* SnCu6Sr2 (C2/m): r2SCAN mean distance from the Cu site to its first shell of neighbours 2.665 Å